Calculated properties

Compound	Symmetry	Functional	Result
Sc2CaSe4	Fd-3m	DFT (r2SCAN)	total spin moment per formula unit 0.00 μB
Cu4Ru2Ba2P5	I4/mmm	DFT (r2SCAN)	net moment per formula unit 0.00 μB
Ga9Cd4Ag5Te20	R3	r2SCAN+rVV10	magnetic moment 0.00 μB/formula unit
Cu3Sc	I4/mmm	DFT (r2SCAN)	total magnetic moment 0.00 μB/formula unit